Computed values

Calculations on W3TiSi5 (Cm) with SevenNet-l3i5 (machine-learned potential) yield a cell volume V (Z = 2) of 254.0 Å³ and a volume per atom of 14.11 Å³. With r²SCAN, we obtain for Y2Ge2SCl (P4/nmm) a cell volume V of 251.9 Å³ and a number of formula units Z of 2. Calculations on Nb2ZrN (P4/nmm) with GGA-PBEsol yield a cell volume V of 119.9 Å³ and a number of formula units Z of 2. Calculations on cubic cesium germanium bromide with r²SCAN yield a cell volume V (5 atoms) of 171.7 Å³ and a volume per atom of 34.34 Å³. Calculations on Be3CuS4 (I-42m) with r²SCAN yield a cell volume V (16 atoms) of 242.9 Å³. Calculations on Li4CrVO6 (C2) with r2SCAN+U yield a cell volume V of 197.5 Å³ and a number of formula units Z of 2. With r²SCAN, we obtain for rock-salt scandium nitride a cell volume V of 91.01 Å³ and a number of atoms in the cell of 8. With MACE-MPA-0 (machine-learned potential), we obtain for Fe2BaSi2N (I4/mmm) a cell volume V (Z = 2) of 191.9 Å³. With r2SCAN+U, we obtain for dibarium ferrite (Ba2Fe2O5) (I4/mmm) a cell volume V of 263.0 Å³ and a number of formula units Z of 2. Calculations on AlNi4U (F-43m) with LDA yield a cell volume V (24 atoms) of 304.8 Å³. With GGA-PBE, we obtain for Cu3In3Sn2 (P4mm) a cell volume V of 166.9 Å³ and a number of atoms in the cell of 8. Calculations on ThOs2P2 (Pnma) with r²SCAN yield a cell volume V of 331.8 Å³ and a number of atoms in the cell of 20.